Calculated properties

When IrNiAg5 in Cm is calculated with DFT (PBEsol), the conventional cell volume is 214.3 Å³ and the number of atoms in the cell is 14.

We ran r2SCAN+rVV10 on Ta8Ru in R-3, no. 148 and found that its conventional cell volume (hexagonal axes, Z = 3) is 466.8 Å³ and its volume per atom is 17.29 Å³.

When CaYPd2 in Fm-3m is calculated with r2SCAN meta-GGA, the conventional cell volume is 340.5 Å³ and the number of atoms in the cell is 16.

When NaLiLaYTe4 in P2/m, no. 10 is calculated with DFT-LDA, the conventional cell volume is 233.6 Å³, the number of formula units Z is 1 and the volume per atom is 29.21 Å³.

When LiPa3O8 in P-6, no. 174 is calculated with r2SCAN meta-GGA, the conventional cell volume (Z = 1) is 178.2 Å³ and the volume per atom is 14.85 Å³.

When Sr3Ca3Pt3Ag2Au in C2, no. 5 is calculated with r2SCAN meta-GGA, the conventional cell volume is 630.4 Å³ and the number of atoms in the cell is 24.

When TaNi5 in P-62m, no. 189 is calculated with BEEF-vdW, the conventional cell volume (6 atoms) is 72.17 Å³ and the volume per atom is 12.03 Å³.

We ran PET-OMat-S (machine-learned potential) on SrLi4CTe in R3m and found that its conventional cell volume (hexagonal axes) is 379.2 Å³ and its number of atoms in the cell is 21.

When SrCaSb in I4/mmm is calculated with DFT (PBEsol), the conventional cell volume (12 atoms) is 400.0 Å³.

When MgMoZn8 in P-3m1, no. 164 is calculated with r2SCAN meta-GGA, the conventional cell volume is 292.0 Å³ and the number of formula units Z is 2.

We ran DFT (PBEsol) on BaGe2 in P6/mmm and found that its conventional cell volume (3 atoms) is 81.60 Å³.

When Cs2MgAuAs in Cmcm is calculated with r2SCAN meta-GGA, the conventional cell volume is 686.8 Å³ and the number of atoms in the cell is 20.

When Sc5Ga2Al in I4/mcm, no. 140 is calculated with r2SCAN meta-GGA, the conventional cell volume is 681.0 Å³ and the number of formula units Z is 4.

We ran HSE06 hybrid DFT on ZrTi3O2S2 in P3m1, no. 156 and found that its conventional cell volume (8 atoms) is 100.8 Å³.

We ran r2SCAN meta-GGA on Zr4AuZn5 in C2/m, no. 12 and found that its conventional cell volume is 357.6 Å³ and its number of formula units Z is 2.

We ran HSE06 hybrid DFT on K2Pb2O3 in I2_13, no. 199 and found that its conventional cell volume (28 atoms) is 618.8 Å³ and its volume per atom is 22.10 Å³.

We ran DFT (PBE) on BVSi2 in R3m, no. 160 and found that its conventional cell volume (hexagonal axes, Z = 3) is 150.5 Å³.

When Mn4Fe3Ni in I4/mmm is calculated with MEAM (force field), the conventional cell volume is 190.9 Å³ and the number of formula units Z is 2.

We ran DFT (PBEsol) on CuInNF in P3m1, no. 156 and found that its conventional cell volume is 60.69 Å³ and its number of formula units Z is 1.

When YPd2Mg3 in P6/mmm is calculated with r2SCAN-L, the conventional cell volume is 119.5 Å³, the number of formula units Z is 1 and the volume per atom is 19.91 Å³.

When Sc4GeO8 in C2/m, no. 12 is calculated with r2SCAN meta-GGA, the conventional cell volume is 310.2 Å³ and the number of formula units Z is 2.

When Ge5C in P-62m, no. 189 is calculated with PET-MAD-S 1.6 (machine-learned potential), the conventional cell volume is 223.3 Å³ and the number of atoms in the cell is 12.

When Nb3VO10 in Pm, no. 6 is calculated with r2SCAN+D3(BJ), the conventional cell volume is 171.4 Å³, the number of formula units Z is 1 and the volume per atom is 12.24 Å³.

When TmWIr6 in P4/mmm, no. 123 is calculated with r2SCAN meta-GGA, the conventional cell volume (8 atoms) is 121.4 Å³.

When xenotime YPO4 in I41/amd is calculated with DFT (PBEsol), the conventional cell volume (24 atoms) is 284.6 Å³.

When CuCl4 in P2_1/c, no. 14 is calculated with r2SCAN+rVV10, the conventional cell volume is 474.2 Å³ and the number of atoms in the cell is 20.

When HfAg3 in P4/nmm is calculated with r2SCAN meta-GGA, the conventional cell volume is 148.5 Å³ and the number of formula units Z is 2.

We ran SevenNet-0 (machine-learned potential) on PdZn8 in I4/mmm, no. 139 and found that its conventional cell volume is 265.6 Å³ and its number of atoms in the cell is 18.

We ran r2SCAN+rVV10 on Y2Se in Cmcm, no. 63 and found that its conventional cell volume is 331.3 Å³ and its number of formula units Z is 4.

We ran rVV10 on CuSnO2 in P4mm and found that its conventional cell volume is 64.62 Å³, its number of formula units Z is 1 and its volume per atom is 16.15 Å³.

We ran PET-OMat-S+D3(BJ) (machine-learned potential) on RbGeBiI6 in P312, no. 149 and found that its conventional cell volume is 405.2 Å³, its number of formula units Z is 1 and its volume per atom is 45.03 Å³.

When epsilon-cobalt monosilicide is calculated with DFT (PBEsol), the conventional cell volume (Z = 4) is 84.36 Å³.